First-principles data

crystal	space group	case	observed	functional	remark	result
C10H12MnN2O8S2	P2_1/c, no. 14	-	-	r2SCAN+rVV10	-	mean Mn spin moment together with the spin it induces in its surroundings 5 Bohr magnetons
Sc4Se3S2	C2/m	-	-	r2SCAN+rVV10	-	average volume per atom 21.2 Å³/atom
Al2Se3S2	Cm, no. 8	-	-	mBEEF	doubtful: it includes the strain energy of another functional's geometry	heat of formation -0.59 eV atom⁻¹
ZrMo2 (111)/Th (111) interface	-	-	-	r2SCAN+rVV10	-	work of separation per unit area 3.78 J m⁻²; shortest nearest-neighbor distance across the interface 2.76 angstrom; contact potential difference 1.07 eV
Sc6VTe2	P-62m, no. 189	-	-	DFT (r2SCAN)	-	V spin moment magnitude (with SOC) 1.85 Bohr magnetons
Co7Al	Fm-3m, no. 225	(001)-plane biaxial strain: +2.25%	-	AM05	-	average volume per atom 10.6 Å³/atom
CsNbO2F2	I4/mcm	-	-	DFT (r2SCAN)	-	crystallographic density D_x 4.64 g/cc; cohesive energy of the solid 5.54 eV atom⁻¹
cesium hexafluorogermanate	Fm-3m, no. 225	-	density = 4.1 g/cm³ (298 K)	DFT (r2SCAN)	-	E_hull 0.0 meV atom⁻¹; cohesive energy of the solid 4.19 eV atom⁻¹; crystallographic density D_x 4.15 g/cc
NaCeTi2O6	Pmn21	-	-	r2SCAN+U	-	m_e* (DOS) 1.4 m_e; CB effective density of states at 300 K 3.9e+19 per cm³; E(next same-spin CB) − E(lowest CB) 0.02 eV; density-of-states mass m_d* for holes 34 m_e; N_v at 300 K 5e+21 per cm³; separation of the two highest valence bands in the VBM spin channel 2.04 eV
FrCuAs(110) surface	C2/m, no. 12	11.9-Å-thick slab	-	r2SCAN+SOC	doubtful: the gap is so narrow that the bands may be crossed or inverted	computed direct gap E_g,dir 0.164 eV
BaZnSnS4	Fdd2, no. 43	N dopant on a S site, 16b site (0.03, 0.38, 0.63)	-	r2SCAN+rVV10 with HSE06 band edges	-	spectral width of the emission at T = 300 K (e⁻ capture, initial q = 0) 0.45 eV
AgCuFe2O4	P-6m2	-	-	DFT (PBEsol)	doubtful	elastic stiffness c33 332.7 GPa
CaMg2Ti2O7	Cmc2_1, no. 36	-	-	DFT (r2SCAN)	-	valence-band separation E_v1 − E_v2 0.01 eV
MgGe2O5	P-1, no. 2	-	-	DFT (r2SCAN)	-	bulk elastic modulus 157 GPa
ScCd2Sn	P4/mmm, no. 123	-	-	DFT (r2SCAN)	-	number of electrons in occupied 3d states per Sc atom 2.2; scandium 3d band centre (filled states only, Fermi level at zero) -1.72 eV; number of electrons in occupied 4d states per Cd atom 10; cadmium 4d band centre (filled states only, Fermi level at zero) -9.41 eV; number of electrons in occupied 5s states per Sn atom 1.6; tin 5s band centre (filled states only, Fermi level at zero) -7.77 eV
ordered ZnSe0.75S0.25	R3m, no. 160	-	-	DFT (r2SCAN)	-	rms thermal displacement of Zn atoms parallel to c at 298 K 0.110 angstrom; Zn RMS displacement ⊥ c at 298 K 0.111 angstrom; rms thermal displacement of Se atoms parallel to c at 298 K 0.095 angstrom; Se RMS displacement ⊥ c at 298 K 0.096 angstrom; rms thermal displacement of S atoms parallel to c at 298 K 0.094 angstrom; S RMS displacement ⊥ c at 298 K 0.093 angstrom
PrPt5	P6/mmm, no. 191	-	-	DFT (r2SCAN)	-	G-modulus 78.5 GPa; Young's modulus (Y) 208 GPa; negative ratio of transverse to axial strain 0.33; crystallographic density D_x 16.7 g/cc; bulk modulus of elasticity 198 GPa; elastic anisotropy (universal index) 0.11
trinickel boride(010) surface	Pnma, no. 62	spin polarisation off	-	r2SCAN+rVV10	-	vacuum work function 4.37 eV
LaSbSiO6	P6322	-	-	DFT (r2SCAN)	-	heat of formation -2.70 eV atom⁻¹
CaMn4In8	I4/mmm, no. 139	-	-	DFT (r2SCAN)	-	magnetization 0.62 T; Fermi-level spin polarization -32 %
Y2ScZrO	P4/mmm	-	-	DFT (r2SCAN)	-	bulk resistivity times mean free path along the axis where the product is largest 31.7 ×10⁻¹⁶ Ω m²
Sb2O3	Pccn	interstitial Sb	-	r2SCAN with HSE06 band edges	-	ZPL position for hole capture by a center of charge -1 1.70 eV; reorganization energy for hole capture by the q = -1 defect 1.11 eV; E_em (radiative h⁺ capture, initial charge -1) 0.59 eV; emission linewidth at 300 K for hole capture by the -1 charge state 0.58 eV
Ba4GaTaO8	Cmmm, no. 65	-	-	DFT (r2SCAN)	-	ω_LO,max 621 cm^-1
Ag5Se	Cmmm, no. 65	-	-	DFT (r2SCAN)	-	shortest Ag–Ag distance 2.88 angstrom; Ag–Se nearest-neighbor distance 2.91 angstrom
NaSr2TeO6	P2_1/c, no. 14	-	-	DFT (r2SCAN)	-	magnetization 0.083 T; Fermi-level spin polarization -100 %
SrPdAu	Imma, no. 74	-	-	DFT (r2SCAN)	-	number of electrons in occupied 4d states per Pd atom 9.6; palladium 4d band centre (filled states only, Fermi level at zero) -2.75 eV; number of electrons in occupied 5d states per Au atom 9.8; gold 5d band centre (filled states only, Fermi level at zero) -4.91 eV
yttrium orthoaluminate	R32, no. 155	-	YAlO3 (perovskite, Pnma): formation enthalpy = -1813.4 kJ/mol (298 K)	MS1	-	heat of formation -3.26 eV atom⁻¹
AgIn2AsS2	I-4m2, no. 119	-	-	MACE-MPA-0 (machine-learned potential)	-	lowest zone-center optical phonon frequency (negative if imaginary) 44.78 cm^-1
zinc-blende aluminum arsenide	-	(110)-plane biaxial strain: -0.75%	-	DFT (LDA)	-	ΔE vs. the undeformed cell 1.243 meV atom⁻¹; average in-plane stress (σ_xx + σ_yy)/2 (tensile > 0) -1.161 GPa
GeAsSe	C2/m, no. 12	at a temperature of 600 K	-	r2SCAN+rVV10	-	frequency below which phonons contribute 50% of κ_L 53 cm^-1; frequency below which phonons contribute 90% of κ_L 111 cm^-1
Ca2Rh3PtSi4	P-4m2, no. 115	-	-	DFT (r2SCAN)	-	N(E_F) 0.56 per eV per atom
cadmium telluromolybdate	P-42_1m, no. 113	Mo-on-Te antisite, under the most favorable growth conditions for the defect	-	r2SCAN+rVV10 with HSE06 band edges	further charges may be stable	midgap formation energy 1.65 eV